First-principles data

Formula  Space group  Theory  Remark  Total spin moment [μB/formula unit]
orthorhombic Tl2PtS2  Pbam  r2SCAN+rVV10  -  0.00
tetragonal TaFe2Pt  P4/mmm  MGGAC  another spin order may be lower  2.90
cubic Cs2PdHg  Fm-3m  r2SCAN  -  0.00
Ba5Mg  C2/m  r2SCAN  -  0.00
monoclinic RhMn3Ag2  Pm  HISS  another spin order may be lower  4.35
Ba2RuO2Se2  C2/m  HSE06  other calculations of this phase find no net moment  2.00
monoclinic Fe5C2  C2/c  r2SCAN  -  11.36
NdZn3P3  P63/mmc  PBE  4f moments left out  0.00
Zr4Pb3C3  R-3m  r2SCAN  -  0.00
cubic Mn4C3N  P-43m  r2SCAN  -  9.0
hexagonal K2Zr3Pd9P7  P-6  r2SCAN  -  0.00
rhombohedral PtSnBr6  R3  r2SCAN+rVV10  -  0.00